Calculated properties

We ran PBEsol on PdAuIn4 (P4/mmm, tetragonal) and found that its unit cell volume (6 atoms) is 133.3 Å³. We ran r2SCAN on LaRhCuSn2 (P4/nmm, tetragonal) and found that its volume of the unit cell is 218.1 Å³ and its number of atoms in the cell is 10. When orthorhombic Ta3N5 is calculated with revPBE, the unit cell volume is 419.6 Å³ and the number of atoms in the cell is 32. When MgIrCu (Imma, orthorhombic) is calculated with PBEsol, the volume of the unit cell is 178.6 Å³ and the number of atoms in the cell is 12. When RhAl8 (I4/mmm, tetragonal) is calculated with r²SCAN+SOC, the volume of the unit cell is 275.0 Å³ and the number of formula units Z is 2. We ran SevenNet-0 (machine-learned potential) on Ge3Si2C (Imm2, orthorhombic) and found that its unit cell volume is 212.7 Å³ and its number of formula units Z is 2. When GeSb2O6 (P-31m, trigonal) is calculated with r2SCAN, the cell volume (9 atoms) is 118.0 Å³. When Li4OsO5 (I4/m) is calculated with r2SCAN, the unit-cell volume is 171.2 Å³ and the number of formula units Z is 2. When Ga2SiS (I-42d) is calculated with r2SCAN, the cell volume is 344.3 Å³ and the number of atoms in the cell is 16. We ran vdW-DF-cx on CaAu2Si2 (I4/mmm) and found that its conventional cell volume is 186.8 Å³ and its number of atoms in the cell is 10. When LaYGeN2O2 (P3m1, trigonal) is calculated with SevenNet-0 (machine-learned potential), the unit-cell volume is 120.9 Å³, the number of atoms in the cell is 7 and the volume per atom is 17.27 Å³. When Pd3PtSiGe3 (Imm2, orthorhombic) is calculated with PET-OMAD-S (machine-learned potential), the cell volume is 242.0 Å³ and the number of atoms in the cell is 16.